Computed values

Y2PtAg in Fm-3m / WC / cell volume V (16 atoms): 345.8 Å³ / volume per atom: 21.61 Å³
olivine-type CaInS4Yb / r2SCAN+rVV10 / cell volume V: 710.4 Å³ / number of atoms in the cell: 28
ordered BiOI0.5Cl0.5 in P4mm, #99 / r2SCAN+rVV10 / cell volume V: 129.3 Å³ / number of atoms in the cell: 6 / volume per atom: 21.55 Å³
ordered Hf0.25Zr0.5Ti0.25O2 in C222, #21 / MACE-MPA-0+D3(BJ) (machine-learned potential) / cell volume V: 331.2 Å³ / number of atoms in the cell: 24
ordered Al0.5Ga0.5Sb0.25As0.75 in Pmm2, #25 / LDA / cell volume V (8 atoms): 189.6 Å³
Be2AlF7 in R-3 / r²SCAN / cell volume V (hexagonal axes, Z = 3): 375.6 Å³ / volume per atom: 12.52 Å³
ordered AgInTe1.5Se0.5 in Pc, #7 / PET-OMAD-S (machine-learned potential) / cell volume V: 505.3 Å³ / number of atoms in the cell: 16
NaAg2AlCl6 in Fm-3m / PET-MAD-S 1.6 (machine-learned potential) / cell volume V: 922.2 Å³ / number of atoms in the cell: 40
ordered Sr0.5Ca0.5TiO3 in R3m, #160 / rigid-ion Morse (force field) (remark: doubtful) / cell volume V (hexagonal axes, 30 atoms): 352.3 Å³ / volume per atom: 11.74 Å³
zinc-blende AsIn in F-43m, #216 / PBE+D3(BJ) / cell volume V (Z = 4): 230.3 Å³ / volume per atom: 28.79 Å³
body-centered cubic Ta / r²SCAN / cell volume V: 36.29 Å³ / number of atoms in the cell: 2
NdCo12B6 in R-3m / r²SCAN / cell volume V (hexagonal axes): 563.7 Å³ / number of atoms in the cell: 57
Sb2Te3Y4 in P-43m, #215 / GGA-PBE / cell volume V: 369.7 Å³ / number of formula units Z: 1
Al3InPSb3 in R3m, #160 / HSE06 / cell volume V (hexagonal axes): 680.6 Å³ / number of formula units Z: 3 / volume per atom: 28.36 Å³
CoGePd in P4/nmm, #129 / PET-OMat-S (machine-learned potential) / cell volume V (6 atoms): 83.14 Å³
GaSc in Pm-3m, #221 / PET-MAD-S 1.6 (machine-learned potential) / cell volume V (2 atoms): 37.30 Å³
Ni2SiO4 in Fd-3m / MS2 / cell volume V (56 atoms): 518.6 Å³
Br8Co2CsTl in P-1, #2 / r2SCAN+U+rVV10 / cell volume V: 407.6 Å³ / number of atoms in the cell: 12
Y2VNi9 in P4/mmm / r²SCAN / cell volume V (Z = 1): 154.6 Å³
O8Pd6Te in Fm-3m, #225 / r2SCAN+rVV10 / cell volume V (60 atoms): 877.8 Å³
Sc2InO in Cmcm / r²SCAN / cell volume V: 280.3 Å³ / number of atoms in the cell: 16
Lu2IrPt in P4/mmm / r²SCAN / cell volume V (Z = 1): 76.56 Å³ / volume per atom: 19.14 Å³
Ag4Zn2Zr3 in I4/mmm, #139 / r²SCAN / cell volume V (18 atoms): 327.8 Å³
Cd3Se2Te in I-4m2, #119 / GGA-PBEsol / cell volume V (Z = 2): 360.5 Å³
SrAl4O7 in C2/c / HSE06 / cell volume V: 628.8 Å³ / number of formula units Z: 4 / volume per atom: 13.10 Å³
AuLa3O6 in P2/m, #10 / r²SCAN / cell volume V: 155.4 Å³ / number of formula units Z: 1
MnNi2 in Fd-3m, #227 / LDA (remark: not the ground state) / cell volume V (Z = 8): 268.0 Å³ / volume per atom: 11.17 Å³
Pt4Cu in I4/m / r²SCAN / cell volume V (Z = 2): 146.3 Å³ / volume per atom: 14.63 Å³
cubic Br3CsPb / r²SCAN / cell volume V: 207.3 Å³ / number of atoms in the cell: 5 / volume per atom: 41.47 Å³
MoN4SiZn2 in Pm, #6 / r²SCAN / cell volume V (16 atoms): 167.8 Å³
BiCd3GaO6 in R3m, #160 / r²SCAN / cell volume V (hexagonal axes): 497.3 Å³ / number of formula units Z: 3 / volume per atom: 15.07 Å³
C2GeNb in P3m1, #156 / LDA / cell volume V (16 atoms): 202.9 Å³ / volume per atom: 12.68 Å³